Hf₆CrSi₂ (#189) / r²SCAN / energy above hull (E_hull): 145 meV/atom / energy of cohesion: 6.05 eV per atom / DOS(E_F): 0.69 per eV per atom / unrenormalized Sommerfeld coefficient γ_0: 14.58 mJ/(mol K²) / ρ: 11.41 g/cm3 / formation enthalpy with spin-orbit coupling: -0.384 eV per atom
Mg₃Au₅ (#65) / r²SCAN / energy above hull (E_hull): 13 meV/atom / energy of cohesion: 3.28 eV per atom / DOS(E_F): 0.25 per eV per atom / unrenormalized Sommerfeld coefficient γ_0: 4.80 mJ/(mol K²) / ρ: 12.62 g/cm3 / formation enthalpy with spin-orbit coupling: -0.505 eV per atom
ThPt₃Si (#107) / r²SCAN / energy above hull (E_hull): 0.0 meV/atom / energy of cohesion: 6.72 eV per atom / DOS(E_F): 0.36 per eV per atom / unrenormalized Sommerfeld coefficient γ_0: 4.20 mJ/(mol K²) / ρ: 15.29 g/cm3 / formation enthalpy with spin-orbit coupling: -1.177 eV per atom
Ti₃Ni (#223) / r²SCAN / energy above hull (E_hull): 31 meV/atom / energy of cohesion: 4.86 eV per atom / DOS(E_F): 0.88 per eV per atom / unrenormalized Sommerfeld coefficient γ_0: 8.28 mJ/(mol K²) / ρ: 5.62 g/cm3
Rh2PtSn (P4/mmm) / r²SCAN / energy above hull (E_hull): 6 meV/atom / energy of cohesion: 5.29 eV per atom / DOS(E_F): 0.73 per eV per atom / unrenormalized Sommerfeld coefficient γ_0: 6.88 mJ/(mol K²) / ρ: 13.95 g/cm3 / formation enthalpy with spin-orbit coupling: -0.320 eV per atom
TiNiCuGa (F-43m) / r²SCAN / energy above hull (E_hull): 6 meV/atom / energy of cohesion: 4.45 eV per atom / DOS(E_F): 0.41 per eV per atom / unrenormalized Sommerfeld coefficient γ_0: 3.84 mJ/(mol K²) / ρ: 7.79 g/cm3
Ba₆AgAu₂N (#146) / r²SCAN / energy above hull (E_hull): 88 meV/atom / energy of cohesion: 3.14 eV per atom / DOS(E_F): 0.73 per eV per atom / unrenormalized Sommerfeld coefficient γ_0: 17.3 mJ/(mol K²) / ρ: 5.60 g/cm3 / formation enthalpy with spin-orbit coupling: -0.469 eV per atom
ZrPt6Zn5 (Cmmm) / r²SCAN / energy above hull (E_hull): 18 meV/atom / energy of cohesion: 4.66 eV per atom / DOS(E_F): 0.20 per eV per atom / unrenormalized Sommerfeld coefficient γ_0: 5.8 mJ/(mol K²) / ρ: 14.79 g/cm3 / formation enthalpy with spin-orbit coupling: -0.699 eV per atom